Compound  Symmetry  Case  Functional  Remark  Result
K$_2$CaEuSb$_2$  P$\bar{4}$m2, tetragonal  -  r²SCAN+rVV10 shifted to the HSE06 gap  -  refractive index perpendicular to the c axis at 589 nm 2.63; index of refraction for c-polarized light (589 nm) 2.48
Ba$_3$CaSi$_2$  Ibam, orthorhombic  point defect K$_\text{Ba}$, 4a site at x = 0, y = 0, z = 0.25, growth conditions giving the lowest defect formation energy  r²SCAN with HSE06 band edges  -  defect formation enthalpy with the Fermi energy at midgap 0.69 eV
AgPtO$_2$  P2/m, monoclinic  point defect N$_\text{O}$, site 2m at 0.27 0 0.37, in equilibrium with the phases into which the crystal would decompose  r²SCAN with HSE06 band edges  further charges may be stable  defect formation enthalpy with the Fermi energy at midgap 2.76 eV
Cu$_4$Mo$_5$O$_{17}$  P$\bar{1}$, triclinic  -  r2SCAN  -  stiffness matrix element C$_{45}$ 5.0 GPa; stiffness matrix element C$_{46}$ -4.2 GPa; stiffness matrix element C$_{56}$ 1.6 GPa